DFT results

scheelite-type lithium ytterbium tetrafluoride; DFT-r2SCAN; root mean square atomic displacement (Li, ∥ c, 298 K) 0.127 angstrom; Li RMS displacement ⊥ c at 298 K 0.105 angstrom; root mean square atomic displacement (Yb, ∥ c, 298 K) 0.068 angstrom; Yb RMS displacement ⊥ c at 298 K 0.077 angstrom; root mean square atomic displacement (F, ∥ c, 298 K) 0.100 angstrom; F RMS displacement ⊥ c at 298 K 0.104 angstrom
NiPd₂Te₂ in Ibam; DFT-r2SCAN; rms displacement of Ni along the a axis at 298 K 0.100 angstrom; u_rms(Ni) along b at 298 K 0.100 angstrom; root mean square atomic displacement (Ni, ∥ c, 298 K) 0.083 angstrom; rms displacement of Pd along the a axis at 298 K 0.101 angstrom; u_rms(Pd) along b at 298 K 0.127 angstrom; root mean square atomic displacement (Pd, ∥ c, 298 K) 0.102 angstrom
FeAuF₆ in R3̄; r²SCAN+U; root mean square atomic displacement (Fe, ∥ c, 298 K) 0.079 angstrom; Fe RMS displacement ⊥ c at 298 K 0.084 angstrom; root mean square atomic displacement (Au, ∥ c, 298 K) 0.076 angstrom; Au RMS displacement ⊥ c at 298 K 0.081 angstrom; root mean square atomic displacement (F, ∥ c, 298 K) 0.124 angstrom; F RMS displacement ⊥ c at 298 K 0.117 angstrom
Zr₃Te in I4̄; DFT-r2SCAN; root mean square atomic displacement (Zr, ∥ c, 298 K) 0.079 angstrom; Zr RMS displacement ⊥ c at 298 K 0.080 angstrom; root mean square atomic displacement (Te, ∥ c, 298 K) 0.074 angstrom; Te RMS displacement ⊥ c at 298 K 0.081 angstrom
Sr₂LaSbO₆ in P2₁/c; DFT-r2SCAN; rms displacement of Sr along the a axis at 298 K 0.091 angstrom; u_rms(Sr) along b at 298 K 0.088 angstrom; root mean square atomic displacement (Sr, ∥ c, 298 K) 0.092 angstrom; rms displacement of La along the a axis at 298 K 0.073 angstrom; u_rms(La) along b at 298 K 0.070 angstrom; root mean square atomic displacement (La, ∥ c, 298 K) 0.075 angstrom
lithium cadmium borate in P1̄; DFT-r2SCAN; rms displacement of B along the a axis at 298 K 0.079 angstrom; u_rms(B) along b at 298 K 0.079 angstrom; root mean square atomic displacement (B, ∥ c, 298 K) 0.087 angstrom; rms displacement of O along the a axis at 298 K 0.090 angstrom; u_rms(O) along b at 298 K 0.088 angstrom; root mean square atomic displacement (O, ∥ c, 298 K) 0.104 angstrom
LaScTeO₆ in P3̄1c; DFT-r2SCAN; root mean square atomic displacement (La, ∥ c, 298 K) 0.068 angstrom; La RMS displacement ⊥ c at 298 K 0.087 angstrom; root mean square atomic displacement (Sc, ∥ c, 298 K) 0.093 angstrom; Sc RMS displacement ⊥ c at 298 K 0.066 angstrom; root mean square atomic displacement (Te, ∥ c, 298 K) 0.069 angstrom; Te RMS displacement ⊥ c at 298 K 0.060 angstrom
ZnBeO₂ in I4̄2d; DFT-r2SCAN; root mean square atomic displacement (Zn, ∥ c, 298 K) 0.080 angstrom; Zn RMS displacement ⊥ c at 298 K 0.070 angstrom; root mean square atomic displacement (Be, ∥ c, 298 K) 0.073 angstrom; Be RMS displacement ⊥ c at 298 K 0.070 angstrom; root mean square atomic displacement (O, ∥ c, 298 K) 0.070 angstrom; O RMS displacement ⊥ c at 298 K 0.066 angstrom
YbAuSb in P6₃mc; DFT-r2SCAN; root mean square atomic displacement (Yb, ∥ c, 298 K) 0.107 angstrom; Yb RMS displacement ⊥ c at 298 K 0.127 angstrom; root mean square atomic displacement (Au, ∥ c, 298 K) 0.217 angstrom; Au RMS displacement ⊥ c at 298 K 0.115 angstrom; root mean square atomic displacement (Sb, ∥ c, 298 K) 0.107 angstrom; Sb RMS displacement ⊥ c at 298 K 0.099 angstrom
BaSr(CO3)2 in C2/c; DFT-r2SCAN; rms displacement of C along the a axis at 298 K 0.097 angstrom; u_rms(C) along b at 298 K 0.098 angstrom; root mean square atomic displacement (C, ∥ c, 298 K) 0.100 angstrom; rms displacement of O along the a axis at 298 K 0.134 angstrom; u_rms(O) along b at 298 K 0.116 angstrom; root mean square atomic displacement (O, ∥ c, 298 K) 0.134 angstrom
Sr3GdRhO6 in R-3c; DFT-r2SCAN; root mean square atomic displacement (Sr, ∥ c, 298 K) 0.075 angstrom; Sr RMS displacement ⊥ c at 298 K 0.075 angstrom; root mean square atomic displacement (Gd, ∥ c, 298 K) 0.058 angstrom; Gd RMS displacement ⊥ c at 298 K 0.067 angstrom; root mean square atomic displacement (Rh, ∥ c, 298 K) 0.052 angstrom; Rh RMS displacement ⊥ c at 298 K 0.058 angstrom
Ba₂Ag₂SeSF₂ in P4mm; DFT-r2SCAN; root mean square atomic displacement (S, ∥ c, 298 K) 0.113 angstrom; S RMS displacement ⊥ c at 298 K 0.106 angstrom; root mean square atomic displacement (F, ∥ c, 298 K) 0.116 angstrom; F RMS displacement ⊥ c at 298 K 0.109 angstrom
Ba₄RhSbO₈ in Cmmm; DFT-r2SCAN; rms displacement of Sb along the a axis at 298 K 0.054 angstrom; u_rms(Sb) along b at 298 K 0.061 angstrom; root mean square atomic displacement (Sb, ∥ c, 298 K) 0.054 angstrom; rms displacement of O along the a axis at 298 K 0.092 angstrom; u_rms(O) along b at 298 K 0.096 angstrom; root mean square atomic displacement (O, ∥ c, 298 K) 0.092 angstrom
Mn₂Ga₂Se₅ in P3̄m1; r²SCAN+rVV10; Mn RMS displacement ⊥ c at 298 K 0.136 angstrom; Ga RMS displacement ⊥ c at 298 K 0.108 angstrom; Se RMS displacement ⊥ c at 298 K 0.113 angstrom
Sr₃AlAs₃ in Cmce; r²SCAN+rVV10; rms displacement of As along the a axis at 298 K 0.097 angstrom; u_rms(As) along b at 298 K 0.105 angstrom; root mean square atomic displacement (As, ∥ c, 298 K) 0.098 angstrom
Ba₂Bi₂O₂S₃ in C2/m; r²SCAN+rVV10; rms displacement of O along the a axis at 298 K 0.106 angstrom; u_rms(O) along b at 298 K 0.101 angstrom; root mean square atomic displacement (O, ∥ c, 298 K) 0.100 angstrom; rms displacement of S along the a axis at 298 K 0.111 angstrom; u_rms(S) along b at 298 K 0.102 angstrom; root mean square atomic displacement (S, ∥ c, 298 K) 0.138 angstrom